Formula, Space group, System, Method, Remark, Result
vacancy-ordered double perovskite Cs2PtBr6, Fm-3m, holes, r²SCAN with spin–orbit coupling, "The undoped crystal's own electrons and holes change the coefficient by 10 μV/K or more up to 10¹⁸ per cm³ at 900 K, and the second set's often at heavier doping and lower temperature too. Those values hang on the gap, and on giving electrons and holes the same relaxation time. r2SCAN usually makes a gap too narrow. HSE06 gives these bands a gap of 2.20 eV", maximum PF/τ at 300 K 22 ×10¹⁰ W/(m K² s); maximum PF/τ at 600 K 33 ×10¹⁰ W/(m K² s); maximum PF/τ at 900 K 36 ×10¹⁰ W/(m K² s)
Rb2Sr2WO6, "C2/m, monoclinic", -, r²SCAN shifted to the HSE06 gap, -, lowest photon energy with direct absorption coefficient α_dir ≥ 1 μm⁻¹ 5.14 eV; calculated absorption onset energy minus bandgap 0.46 eV; lowest photon energy with direct absorption coefficient α_dir ≥ 10 μm⁻¹ 5.29 eV; direct absorption coefficient at 589 nm 0.00 per μm; ideal PCE at 0.5 μm absorber thickness (direct transitions only) 0.0 %
BaIr2O6, "R3, rhombohedral", -, r2SCAN, -, elastic stiffness constant C11 144 GPa; elastic stiffness constant C12 58.2 GPa; elastic stiffness constant C13 64.0 GPa; elastic stiffness constant C33 148 GPa; elastic stiffness constant C44 54.2 GPa; elastic stiffness constant C14 -12.4 GPa
ZnGeAsP, Cc, "(001) surface, ending in half a plane of AsP over ZnGe, from the bulk band edges", HSE06, -, surface ionisation energy 5.51 eV
RbMgCrI6, "P312, trigonal", -, PBEsol, doubtful: two programs disagree under PBEsol, CBM effective mass 2.42 m₀
MgAu (111)/trigonal Pr2O3 (0001) junction, -, -, r²SCAN+rVV10, -, minimum atom–atom distance between film and substrate 2.00 Å; interfacial dipole 0.39 eV
SrAcAgS3, "Cmcm, orthorhombic", -, r²SCAN+rVV10, -, V_zz(Ag) 3.31 ×10²¹ V/m²; silver electric field gradient (EFG) asymmetry parameter 0.37; V_zz(Sr) -4.13 ×10²¹ V/m²; strontium electric field gradient (EFG) asymmetry parameter 0.31; absolute value of the nuclear quadrupole coupling constant of strontium 30.5 MHz; highest Sr NQR frequency 5.04 MHz
MnCdAl2, "I4/mmm, tetragonal", -, r2SCAN, -, mean density of states in a window of roughly ±0.4 eV centred on E_F 0.313 states/eV per atom; maximum atom-resolved spin moment 3.587 μB; element-resolved orbital moment for the most magnetic element 0.016 μB
Ta11W, "Cmmm, orthorhombic", "(001) biaxial strain, ε = +3%", PET-OMAD-S (machine-learned potential), -, cell volume per atom 17.8 Å³/atom
Ir2AuZn3, "P4/mmm, tetragonal", -, WC, -, mean density of states in a window of roughly ±0.2 eV centred on E_F 0.283 states/eV per atom
Ba2AlRuO6, "R-3m, rhombohedral", at T = 300 K, r2SCAN, -, 100 × F_cubic/F_harmonic at classical thermal displacements 15; percent of heat-carrying phonon scattering due to four-phonon processes 8; percentage of lattice thermal conductivity from wave-like tunnelling 9
Y3AgGa3, "C2/m, monoclinic", -, r2SCAN, -, reflectivity (450 nm) 39 %; reflectivity (550 nm) 47 %; reflectivity (633 nm) 52 %; reflectivity (650 nm) 53 %
CdInSbTe, "R3m, rhombohedral", "Cd(In) center, at the chemical potential limit most favorable to the defect", r²SCAN+rVV10 with HSE06 band edges, -, energy of formation for net charge 0 with the electron chemical potential at the VBM 0.71 eV; energy of formation for net charge -1 with the electron chemical potential at the VBM 0.75 eV
C12H11ClO, Cc, -, r2SCAN, -, band gap E_g neglecting spin-orbit coupling (r2SCAN) 2.25 eV
MnF5, "P2_1, monoclinic", -, r²SCAN+U+rVV10, -, elastic stiffness constant C11 48.8 GPa; elastic stiffness constant C12 3.3 GPa; elastic stiffness constant C13 6.2 GPa; elastic stiffness constant C22 23.1 GPa; elastic stiffness constant C23 9.6 GPa; elastic stiffness constant C33 33.7 GPa
NaCuZrS3, "Cmcm, orthorhombic", "Va(Zr) center, at the chemical potential limit most favorable to the defect", r²SCAN with HSE06 band edges, -, energy of formation for net charge 0 with the electron chemical potential at the VBM 2.46 eV; energy of formation for net charge -1 with the electron chemical potential at the VBM 3.01 eV; energy of formation for net charge -3 with the electron chemical potential at the VBM 3.75 eV; energy of formation for net charge -4 with the electron chemical potential at the VBM 4.50 eV